Crystal	Symmetry	Case	Theory	Remark	net spin moment [μB per atom]
Ni₃Co₂Fe₃Mn₂	P4/mmm, #123	-	HISS	-	2.2
ZnLa₂BaTe₅	I4/mcm, #140	-	HSE	-	0.0
IrScBiO₆	P3̄1c, #163	-	r2SCAN+rVV10	-	0.0
PdAgAs₂O₇	C2, #5	-	r²SCAN	-	0.0
SnMn₂S₄	Imma, #74	-	r²SCAN	-	0.0
Hg₂Mn₂MgTe₅	Cm, #8	AFM, alternating (010) planes	AM05	-	0.0
In₂FeS₄	I4̄2m, #121	-	r2SCAN+rVV10	-	0.0
CuBa₅C₂O₂	C2/m, #12	-	r²SCAN	the magnetic order is undecided	0.0
Nb7Fe4Ge2	C2/m	-	r²SCAN	-	0.0
V2Ru5Ge	Pbam	-	r²SCAN	-	0.0
CdCuRbF₆	Imma, #74	-	r²SCAN	-	0.0
Ni4CuGa3	P4/mmm	-	r²SCAN	-	0.0
MoRb₂OCl₅	I4mm, #107	-	r2SCAN+U+rVV10	-	0.0
GaTaNi₂	P6₃/mmc, #194	-	r²SCAN	-	0.1
Co₂IrHf₂	-	film with its surfaces parallel to the (100) planes, ≈10-Å-thick layer with the outermost Co substituted by Fe, indices in the ordered crystal's lattice basis	HSEsol	-	0.6
CuPb₃Ge₅O₁₄	C2/c, #15	-	r²SCAN	-	0.0
Sc₂Se₃	C2/m, #12	-	r2SCAN+rVV10	-	0.0
brunogeierite (Fe₂GeO₄)	-	-	r2SCAN0	in its own antiferromagnetic order	0.0
V₂AmO₅	Pmmn, #59	-	r2SCAN+U	-	1.1
W₂VB₄	Immm, #71	-	r²SCAN	-	0.0
MnRu2	Cmcm	-	r²SCAN	-	0.0
PtPd₁₄Te	Amm2, #38	-	r²SCAN	-	0.2
VReFe4	F-43m	-	r²SCAN	-	1.7
MnCaNaCl₅	C2/c, #15	-	r2SCAN+U+rVV10	-	0.0